Ta7Mo5 [Cmmm, #65] / DFT (r2SCAN) / unscreened plasma energy of free electrons: 6.67 eV / least unscreened plasma energy over polarisations: 5.59 eV / lowest plasmon: 14.78 eV / plasmonic quality −ε1/ε2 at 633 nm: 0.04 / sunlight absorbed by an opaque piece: 35 % / daylight through a 10 nm film: 20 %
LaRh4Ge6 [I-42m] / DFT (r2SCAN) / unscreened plasma energy of free electrons: 2.83 eV / least unscreened plasma energy over polarisations: 0.97 eV / lowest plasmon: 16.90 eV / sunlight absorbed by an opaque piece: 51 % / daylight through a 10 nm film: 19 % / width of hyperbolic range: 0.00 eV
MgAg5Zn6 [Immm, #71] / DFT (r2SCAN) / unscreened plasma energy of free electrons: 8.18 eV / least unscreened plasma energy over polarisations: 8.02 eV / lowest plasmon: 10.34 eV / plasmonic quality −ε1/ε2 at 633 nm: 0.99 / sunlight absorbed by an opaque piece: 19 % / daylight through a 10 nm film: 23 %
1T-CrTe2 [P-3m1] / r2SCAN+rVV10 / unscreened plasma energy of free electrons: 4.30 eV / least unscreened plasma energy over polarisations: 3.41 eV / lowest plasmon: 17.88 eV / sunlight absorbed by an opaque piece: 54 % / daylight through a 10 nm film: 39 % / width of hyperbolic range: 0.00 eV
SrLa2Mg [P4mm, #99] / DFT (r2SCAN) / unscreened plasma energy of free electrons: 2.71 eV / lowest plasmon: 9.37 eV / plasmonic quality −ε1/ε2 at 633 nm: 0.63 / sunlight absorbed by an opaque piece: 34 % / daylight through a 10 nm film: 31 % / width of hyperbolic range: 0.00 eV
TaPt2Zn [P4/mmm, #123] / DFT (r2SCAN) / unscreened plasma energy of free electrons: 5.90 eV / least unscreened plasma energy over polarisations: 5.78 eV / lowest plasmon: 18.11 eV / plasmonic quality −ε1/ε2 at 633 nm: 0.09 / sunlight absorbed by an opaque piece: 39 % / daylight through a 10 nm film: 21 %
Y2HfAu6 [C2/m] / DFT (r2SCAN) / unscreened plasma energy of free electrons: 3.34 eV / least unscreened plasma energy over polarisations: 2.90 eV / lowest plasmon: 11.41 eV / sunlight absorbed by an opaque piece: 45 % / daylight through a 10 nm film: 29 % / width of hyperbolic range: 0.00 eV
La3MgRh [C2/m, #12] / DFT (r2SCAN) / unscreened plasma energy of free electrons: 2.79 eV / least unscreened plasma energy over polarisations: 2.42 eV / lowest plasmon: 10.77 eV / plasmonic quality −ε1/ε2 at 633 nm: 0.40 / sunlight absorbed by an opaque piece: 39 % / daylight through a 10 nm film: 28 %
NiSbTe [Pmn21] / DFT (r2SCAN) / unscreened plasma energy of free electrons: 4.40 eV / least unscreened plasma energy over polarisations: 4.19 eV / lowest plasmon: 17.50 eV / sunlight absorbed by an opaque piece: 42 % / daylight through a 10 nm film: 17 % / width of hyperbolic range: 0.00 eV
WFeRhIr [I-4m2, #119] / DFT (r2SCAN) / unscreened plasma energy of free electrons: 5.70 eV / least unscreened plasma energy over polarisations: 5.62 eV / sunlight absorbed by an opaque piece: 40 % / daylight through a 10 nm film: 12 % / width of hyperbolic range: 0.00 eV / mean interband ε2 from 800 to 2500 nm: 28
Ni2CoS4 [Imma] / DFT (r2SCAN) / unscreened plasma energy of free electrons: 3.00 eV / least unscreened plasma energy over polarisations: 2.94 eV / lowest plasmon: 22.19 eV / sunlight absorbed by an opaque piece: 47 % / daylight through a 10 nm film: 26 % / width of hyperbolic range: 0.00 eV
LiBaGe2 [Pnma] / DFT (r2SCAN) / unscreened plasma energy of free electrons: 2.88 eV / least unscreened plasma energy over polarisations: 0.90 eV / lowest plasmon: 11.43 eV / sunlight absorbed by an opaque piece: 62 % / daylight through a 10 nm film: 41 % / width of hyperbolic range: 0.62 eV